cubic Ca2TiSnO6 (Fm-3m) by DFT-PBEsol -> cell volume (40 atoms) 486.2 Å³, volume per atom 12.15 Å³
rhombohedral Sc2InS (R-3m) by DFT-PBEsol -> cell volume (hexagonal axes) 242.5 Å³, number of formula units Z 3
tetragonal K6O2BrI (P4/mmm) by PBE+D3(BJ) -> cell volume 286.2 Å³, number of formula units Z 1, volume per atom 28.62 Å³
cubic RuAl12 (Im-3) by DFT-r2SCAN -> cell volume 416.0 Å³, number of atoms in the cell 26
tetragonal Cd3SSe2 (I-4m2) by PET-OMAD-S (machine-learned potential) -> cell volume 323.5 Å³, number of formula units Z 2
monoclinic GePb3C6 (Cm) by DFT-PBE -> cell volume 355.8 Å³, number of formula units Z 2, volume per atom 17.79 Å³
monoclinic CaAlSi (C2/m) by DFT-PBEsol -> cell volume (12 atoms) 276.2 Å³, volume per atom 23.02 Å³
rhombohedral Li4Ta3NbO12 (R3) by DFT-r2SCAN -> cell volume (hexagonal axes) 631.2 Å³, number of atoms in the cell 60
cubic LiFe7Co16Sn7P (F-43m) by DFT-r2SCAN -> cell volume (Z = 4) 1647 Å³
rhombohedral CoNi4Si10 (R-3m) by r2SCAN+rVV10 -> cell volume (hexagonal axes) 573.5 Å³, number of formula units Z 3
trigonal In2AlP2As (P3m1) by BLYP -> cell volume 162.1 Å³, number of formula units Z 1
orthorhombic ThNTe2 (Cmcm) by r2SCAN+rVV10 -> cell volume 418.6 Å³, number of formula units Z 4
Ba2Pd12Si7 (P-6) by DFT-r2SCAN -> cell volume 349.9 Å³, number of atoms in the cell 21
triclinic CsTlOs2O8 (P-1) by r2SCAN+rVV10 -> cell volume (12 atoms) 198.6 Å³
rhombohedral Y6NbS12 (R-3) by DFT-HSE06 -> cell volume (hexagonal axes) 1328 Å³, number of atoms in the cell 57
rhombohedral AgLaO2 (R-3m) by SevenNet-0 (machine-learned potential) -> cell volume (hexagonal axes, Z = 3) 237.8 Å³, volume per atom 19.81 Å³
orthorhombic Y3RuGe2 (Pnma) by DFT-r2SCAN -> cell volume (Z = 4) 551.8 Å³
tetragonal Lu2Y2ON3 (P4/mmm) by DFT-PBE -> cell volume (Z = 1) 111.2 Å³, volume per atom 13.90 Å³
trigonal Cd4BeTe5 (P3m1) by r2SCAN+rVV10 -> cell volume 643.8 Å³, number of atoms in the cell 20
simple cubic polonium by DFT-PBEsol -> cell volume 35.84 Å³, number of atoms in the cell 1, volume per atom 35.84 Å³
hexagonal VRuSi (P6_3/mmc) by DFT-PBEsol -> cell volume (6 atoms) 76.53 Å³
monoclinic Li2Ba2SrCaSi2N6 (Cc) by DFT-r2SCAN -> cell volume (56 atoms) 868.0 Å³, volume per atom 15.50 Å³
cinnabar-phase cadmium telluride by SOGGA -> cell volume (Z = 3) 179.3 Å³
monoclinic Ru2As3P (Pm) by DFT-PBEsol -> cell volume 96.02 Å³, number of formula units Z 1
trigonal Ti3S3SeTe2 (P31m) by r2SCAN+D3(BJ)-ATM -> cell volume (9 atoms) 204.0 Å³
tetragonal IrPdNi2Si2 (P4mm) by r2SCAN+rVV10 -> cell volume 73.42 Å³, number of formula units Z 1
antifluorite silver telluride by DFT-PBE -> cell volume (12 atoms) 305.8 Å³
orthorhombic Mn24Fe5 (Fmm2) by DFT-r2SCAN -> cell volume (Z = 4) 1586 Å³
tetragonal CuGeSe2 (P4mm) by rVV10 -> cell volume (Z = 1) 93.00 Å³
monoclinic SnGeSe4 (C2) by DFT-PBEsol -> cell volume 344.1 Å³, number of atoms in the cell 12, volume per atom 28.67 Å³
orthorhombic cerium phosphate (Cmcm) by r2SCAN+U -> cell volume 328.8 Å³, number of atoms in the cell 24
U3N5 (R-3m) by DFT-r2SCAN -> cell volume (hexagonal axes) 314.4 Å³, number of formula units Z 3